First-principles data

According to DFT (r2SCAN), Pd substituting for Co (site 3 of 3) in Mn3Co4Pt in P-4m2 (1 in 16) (remark: doubtful) has a lattice parameter a of 3.665 angstrom and a mean dopant–neighbour distance over the 12 closest atoms of 2.616 angstrom. According to DFT (r2SCAN), Pd2GaTe in P2_1/c has a bulk elastic modulus of 95 GPa. According to r2SCAN+rVV10, C20H10CoN12 in P-1 has a number of electrons in occupied 1s states per H atom of 0.7 and an occupied H 1s band center relative to the valence band maximum of -6.76 eV. At the DFT (r2SCAN) level, the Be_Al–Hf_Al complex in wurtzite AlN shows a binding energy (> 0 is attractive) for (Be_Al–Hf_Al)^+ formed from Be_Al^0 + Hf_Al^+ of 0.18 eV, a binding energy (> 0 is attractive) for (Be_Al–Hf_Al)^0 formed from Be_Al^- + Hf_Al^+ of 0.74 eV and a binding energy (> 0 is attractive) for (Be_Al–Hf_Al)^- formed from Be_Al^- + Hf_Al^0 of 0.29 eV. According to phonons alone in r2SCAN, at 300 K, NaPdAl4As2 in R-3m (spin-orbit: if heavy) has a phonon contribution to the electrical resistivity at 300 K of 22.73 micro-ohm cm and an electron mean free path λ at 300 K (r2SCAN, with any SOC correction) of 19.5 nm. According to DFT (r2SCAN), CaLaIr2Al in Imm2 has a principal component of the electric field gradient at the calcium site of -3.26 ×10²¹ V/m², a η_Q(Ca) of 0.43, a size of the Ca NMR quadrupolar coupling C_Q of 3.21 MHz, a highest ν_NQR(Ca) of 0.675 MHz, a principal component of the electric field gradient at the lanthanum site of -12.1 ×10²¹ V/m² and a η_Q(La) of 0.41. According to DFT (LDA), Ga3AlN2P2 in P3m1 (in the unit cell of Ga3AlN2As2) has a D(E) averaged from about 0.2 eV below to about 0.2 eV above E_F of 0.083 states/eV per atom. At the r2SCAN+rVV10 level, C16H12ClNO2S in Cc shows a formation energy from the elements of -0.10 eV atom⁻¹. According to DFT-PBEsol, V8Rh in I4/mmm (+2.4% uniaxial strain along [001]) has a D(E) averaged from about 0.2 eV below to about 0.2 eV above E_F of 1.071 states/eV per atom, an energy difference ΔE with respect to the unstrained lattice of 4.596 meV/atom and a uniaxial normal stress (compression negative) of 5.173 GPa. At the DFT (r2SCAN) level, Na2Mo2O7 in C2/m shows a calculated smallest valence-to-conduction band separation at the same k-point of 4.08 eV. At the DFT (r2SCAN) level, Zr3N4 in R-3m (biaxially strained by -0.8% in the (0001) plane) (remark: without LO-TO splitting) shows a highest-frequency Γ mode without LO–TO splitting of 698 cm-1. According to DFT (r2SCAN), PaPt3 in P63/mmc has a shear modulus μ of 61.5 GPa, a Young's modulus of 169 GPa, a negative ratio of transverse to axial strain of 0.37, a D_calc of 18.8 g/cm3, a bulk modulus of elasticity of 217 GPa and a universal elastic anisotropy index of 0.83. According to DFT (r2SCAN), Mo migration by the interstitial mechanism in GeO2 in P3121 (α-quartz, charge +2, unpaired electrons: 2) has a ΔE_m ([0 0 1] direction) of 1.26 eV and an upper bound on the 3D migration barrier of 1.37 eV. According to DFT (r2SCAN), Zr2CoPTe in P6_3/mmc has a real part of the dielectric function at 633 nm of 11 and a dielectric loss factor ε″ at 633 nm wavelength of 14. At the DFT (r2SCAN) level, Y6Ir2O in C2/m shows a bulk elastic modulus of 65 GPa. At the hybrid DFT (HSE06) level, Ag2MnF8 in P-3m1 shows a calculated energy gap of 2.45 eV. According to DFT-PBEsol, MgSc5Se6 in C2/m has a bulk elastic modulus of 86 GPa. According to GW (G₀W₀@r2SCAN), CsRbH2Br4 in I422 has a calculated energy gap of 7.02 eV. According to a dielectric-dependent hybrid + SOC, the β-Al1.25Ga0.75O3/β-AlGaO3 heterojunction, pseudomorphic on β-Al1.25In0.25Ga0.5O3(001) has a conduction band lineup (β-AlGaO3 measured from β-Al1.25Ga0.75O3) of -0.202 eV, a calculated bandgap of β-Al1.25Ga0.75O3 of 6.492 eV and a calculated bandgap of β-AlGaO3 of 6.187 eV. At the r2SCAN+rVV10 with HSE06 band edges level, ML PtSe2 in contact with ZrSiS (remark: this method failed a lab check: a barrier's change between two contacts, against spectra) shows an n-type Schottky barrier of 0.827 eV and a p-type Schottky barrier of 0.914 eV. According to DFT (r2SCAN), AgRuSbO6 in C2/c has a principal component of the electric field gradient at the silver site of -9.64 ×10²¹ V/m², a η_Q(Ag) of 0.42, a principal component of the electric field gradient at the ruthenium site of 2.57 ×10²¹ V/m², a η_Q(Ru) of 0.63, a size of the Ru NMR quadrupolar coupling C_Q of 28.6 MHz and a highest ν_NQR(Ru) of 8.05 MHz. According to r2SCAN + SOC, hole carriers in C10H24BrN2NaO5 in C2 (remark: The holes are so heavy that they may hop rather than move in bands, which the calculation assumes) has a Seebeck coefficient at 300 K and a carrier concentration of 1e+18 cm⁻³ of 774 μV K⁻¹, a Seebeck coefficient at 300 K and a carrier concentration of 1e+19 cm⁻³ of 576 μV K⁻¹, a Seebeck coefficient at 300 K and a carrier concentration of 1e+20 cm⁻³ of 377 μV K⁻¹ and a Seebeck coefficient at 300 K and a carrier concentration of 1e+21 cm⁻³ of 173 μV K⁻¹. At the hybrid DFT (HSE06) level, the point defect Co_i in amorphous Hf33.33O66.67 (remark: this method missed its lab check; a learned potential made the glass; often inside a band) shows a standard deviation of the vertical +2 → +3 trap level above the valence band edge, taken over sites of 0.22 eV. According to r2SCAN+rVV10, Cs2La4Cu4S9 in C2/m has a mean atomic volume of 24.9 Å3/atom.